compound; space group; case; method; remark; surface energy [J/m^2]; experiment
Ag3BiTe4; I-42m; (111) surface; r2SCAN+rVV10; -; 0.30; -
fluorite CdF2; Fm-3m; (331) surface; r2SCAN; -; 0.61; -
hcp Au; P63/mmc; (11-20) surface, 4.3 Å thick film; LDA; doubtful: it includes the strain energy of another functional's geometry; 1.73; Au (Fm-3m): mean surface energy = 1.41 J/m² (near melting point)
Ta6Zn7; R-3m; (01-12) surface, ending in TaZn2 over Ta; r2SCAN; -; 2.39; -
MgTaN2; I41/amd; (100) surface, terminated by MgTaN2 over MgTaN2; r2SCAN; -; 1.47; -
SrAgIn2; R-3m; (11-20) surface, 4.7 Å film; PBEsol; -; 0.73; -
CaSc4Rh5; P4/mmm; (101) surface, terminated by half a plane of CaRh over ScRh; r2SCAN; -; 1.99; -
Ir2Si; P4/nmm; (001) surface; r2SCAN; -; 1.74; -
SrSiAs2; I-42d; (110) surface, 5.0 Å film; PBEsol+D3(BJ); doubtful: it includes the strain energy of another functional's geometry; 0.85; -
C15 CaPt2; Fd-3m; (100) surface, terminated by half a plane of Ca over 2 Pt; r2SCAN; -; 1.38; -
GdNi4In; F-43m; (331) surface; r2SCAN; -; 1.71; -
La8PdSn2; C2/m; (001) surface, 19.3 Å thick film; HSE06; doubtful: it includes the strain energy of another functional's geometry; 0.86; -
Sc5Bi; Cmmm; (010) surface, 20.9 Å thick film; PBEsol; -; 1.51; -
Ti3Nb13; Pm-3m; (211) surface; r2SCAN; -; 2.33; -
ZrAgZn; P63/mmc; (11-20) surface; r2SCAN; -; 1.61; -
BiIrO4; P21/c; (001) surface, terminated by O over Bi; r2SCAN; -; 0.76; -
YNbIr2Sb2; Pmn21; (100) surface, 8.9 Å thick film; PBEsol; -; 1.66; -
Pb4Bi3; R-3; (3-2-12) surface; r2SCAN+rVV10; -; 0.48; -
MoSb2O6; P-1; (100) surface, terminated by Sb over O and O; r2SCAN; -; 0.45; -
Ru3ZnSi2; P4/mmm; (110) surface, 8.2 Å thick film; PBEsol; -; 2.21; -
LiSc2Al5; I4/mmm; (211) surface; r2SCAN+rVV10; -; 1.63; -
V3Rh2; I4/mmm; (101) surface; r2SCAN; -; 2.46; -
BaMgH4; Cmcm; (010) surface; r2SCAN; -; 0.30; -
LaAgCuGe2; I-4m2; (100) surface, 8.5 Å thick film; r2SCAN+D3(BJ)-ATM+SOC; doubtful: it includes the strain energy of another functional's geometry; 1.45; -